Calculated properties

When bixbyite In₂O₃ (space group #206) is calculated with r²SCAN+rVV10, the largest longitudinal-mode acousto-optic figure of merit is 3.14 10⁻¹⁵ s³/kg, the maximum Brillouin figure of merit n⁷p²/(ρv) is 90.0 10⁻⁹ m² s/kg, the pressure dependence of the mean index of refraction d⟨n⟩/dP is -4.56 10⁻³ per GPa and the maximum stress-optic coefficient is 3.71 per TPa.

When rock-salt CaO (space group Fm-3m) is calculated with r²SCAN+rVV10, the largest longitudinal-mode acousto-optic figure of merit is 0.35 10⁻¹⁵ s³/kg, the maximum Brillouin figure of merit n⁷p²/(ρv) is 44.0 10⁻⁹ m² s/kg, the pressure dependence of the mean index of refraction d⟨n⟩/dP is 1.08 10⁻³ per GPa and the maximum stress-optic coefficient is 3.17 per TPa.